DFT results

Pd2AlBi (P4/mmm) by DFT (r2SCAN) -> E_f -0.50 eV/atom
Ba₅Ca (P4/mmm) by DFT (r2SCAN) -> E_f 0.00 eV/atom
Bi₂FeTiO₆ (Pm) by r²SCAN+U -> E_f -1.96 eV/atom
La₄Ni₂In₅ (P2/m) by DFT (r2SCAN) -> E_f -0.50 eV/atom
V₃BC₂ (Pmma) by DFT (r2SCAN) -> E_f -0.68 eV/atom
BaNi₂As₂ (C2/c) by DFT (r2SCAN) -> E_f -0.73 eV/atom
Ti₅Fe₄Ni (P4/mmm) by DFT (r2SCAN) -> E_f -0.25 eV/atom
SnHf2S5Te (P3m1) by rMS-RPBEl (remark: doubtful: it includes the strain energy of another functional's geometry) -> E_f -0.76 eV/atom
CoPt₃O₆ (P2₁/m) by DFT (r2SCAN) -> E_f -0.68 eV/atom
ZnCd₅Te₆ (P31m) by LAK (remark: doubtful: it includes the strain energy of another functional's geometry) -> E_f -0.60 eV/atom
Sc₂TeSe₂ (Immm) by HSE06+D3 -> E_f -1.76 eV/atom
SrCaMgAsP (Cmc2₁) by r²SCAN+rVV10 -> E_f -1.29 eV/atom
Li₅Ag₂CuMg₄Ge₄Te₁₆ (P2) by DFT (r2SCAN) -> E_f -0.58 eV/atom
SrGePN3 (Pna21) by DFT (r2SCAN) -> E_f -0.78 eV/atom
MnCoP8 (C2/c) by DFT (r2SCAN) -> E_f -0.33 eV/atom
ordered Hg₀.₂₅Zn₀.₇₅Se₀.₅Te₀.₅ (R3m) by PBEsol+D3 -> E_f -0.27 eV/atom
CaPdO₃ (C2/m) by vdW-DF -> E_f -1.66 eV/atom
Np₂O(PO₄)₂ (Cmce) by DFT (r2SCAN) -> E_f -3.03 eV/atom
In₄HgSeTe₂ (P2/m) by DFT (r2SCAN) -> E_f -0.34 eV/atom
ordered Sn₀.₅Si₀.₅P (I4̄2d) by hybrid DFT (HSE06) (remark: doubtful: it includes the strain energy of another functional's geometry) -> E_f 0.08 eV/atom
Mn3Sb2S6 (Cmc21) by r²SCAN+rVV10 -> E_f -0.70 eV/atom
Ti₂Ru₂Rh₂Ga₃ (I4/mmm) by DFT (r2SCAN) -> E_f -0.69 eV/atom
ScAgCuAl (F4̄3m) by PET-OMat-S (machine-learned potential) -> E_f -0.34 eV/atom
LaThN2I (P21/m) by r²SCAN+rVV10 -> E_f -1.91 eV/atom